First-principles data

DFT (r2SCAN) run on Mn3Al (space group P21) finished: unit cell volume (Z = 2) = 113.2 Å³, volume per atom = 14.15 Å³
PET-OMAD-S (machine-learned potential) run on La2Y2Al3Ga (space group P-4m2) finished: unit cell volume = 193.4 Å³, number of atoms in the cell = 8